Calculated properties

With r2SCAN, we obtain for orthorhombic InCsF₄ (Pbcm) a minimum indium–fluorine bond distance d_min of 2.01 Å and a minimum cesium–fluorine bond distance d_min of 2.97 Å.
Calculations on C11H6O3 (C2/c) with r²SCAN+rVV10 yield a minimum carbon–hydrogen bond distance d_min of 1.08 Å, a minimum carbon–oxygen bond distance d_min of 1.22 Å and a distance between nearest carbon atoms of 1.35 Å.
Calculations on monoclinic ZrMgLi₂Te₄ (P2/m) with r²SCAN+rVV10 yield a minimum zirconium–tellurium bond distance d_min of 2.91 Å, a minimum magnesium–tellurium bond distance d_min of 2.93 Å and a minimum lithium–tellurium bond distance d_min of 2.94 Å.
With r²SCAN+rVV10, we obtain for Y2HgI6 (P-31m) a minimum yttrium–iodine bond distance d_min of 3.03 Å and a minimum mercury–iodine bond distance d_min of 3.69 Å.
With r²SCAN+rVV10, we obtain for C12H16Cl4N2Pd (C2/m) a minimum nitrogen–hydrogen bond distance d_min of 1.03 Å, a minimum hydrogen–carbon bond distance d_min of 1.08 Å, a distance between nearest carbon atoms of 1.37 Å and a minimum palladium–chlorine bond distance d_min of 2.32 Å.
Calculations on monoclinic Pb₃RbBr₇ (C2/m) with r²SCAN+rVV10 yield a minimum lead–bromine bond distance d_min of 2.98 Å and a minimum rubidium–bromine bond distance d_min of 3.36 Å.
Calculations on NdNi2Sn2 (I4/mmm) with r2SCAN yield a minimum nickel–tin bond distance d_min of 2.49 Å and a minimum neodymium–nickel bond distance d_min of 3.41 Å.
With r²SCAN+rVV10, we obtain for monoclinic CuTlNaBr₃ (P2₁/m) a minimum copper–bromine bond distance d_min of 2.44 Å, a minimum sodium–bromine bond distance d_min of 2.88 Å and a minimum thallium–bromine bond distance d_min of 3.20 Å.
With r²SCAN+rVV10, we obtain for rhombohedral HgTl₆Br₈ (R3̄) a minimum mercury–bromine bond distance d_min of 2.83 Å and a minimum thallium–bromine bond distance d_min of 3.24 Å.
With r2SCAN, we obtain for triclinic VCuO₃F (P1̄) a minimum vanadium–oxygen bond distance d_min of 1.63 Å, a minimum copper–oxygen bond distance d_min of 1.88 Å and a minimum copper–fluorine bond distance d_min of 1.93 Å.
With r2SCAN, we obtain for orthorhombic La₂GeTaN₅ (Cmc2₁) a minimum germanium–nitrogen bond distance d_min of 1.83 Å, a minimum tantalum–nitrogen bond distance d_min of 1.88 Å and a minimum lanthanum–nitrogen bond distance d_min of 2.47 Å.
Calculations on La5CuS8 (I-4) with r2SCAN yield a minimum copper–sulfur bond distance d_min of 2.70 Å and a minimum lanthanum–sulfur bond distance d_min of 2.85 Å.
Calculations on triclinic C₂₀H₁₄O₄ (P1̄) with r²SCAN+rVV10 yield a minimum carbon–hydrogen bond distance d_min of 1.08 Å, a minimum carbon–oxygen bond distance d_min of 1.21 Å and a distance between nearest carbon atoms of 1.36 Å.
With r²SCAN+U, we obtain for ZnFe2V3O11 (P-1) a minimum vanadium–oxygen bond distance d_min of 1.64 Å, a minimum iron–oxygen bond distance d_min of 1.89 Å and a minimum zinc–oxygen bond distance d_min of 1.90 Å.
Calculations on WMnNi14 (P4/mmm) with r2SCAN yield a distance between nearest nickel atoms of 2.46 Å, a minimum manganese–nickel bond distance d_min of 2.50 Å and a minimum tungsten–nickel bond distance d_min of 2.50 Å.
Calculations on rhombohedral ZnRh₄HfSc₂ (R3̄m) with r2SCAN yield a minimum scandium–rhodium bond distance d_min of 2.64 Å, a minimum hafnium–rhodium bond distance d_min of 2.69 Å and a minimum rhodium–zinc bond distance d_min of 2.76 Å.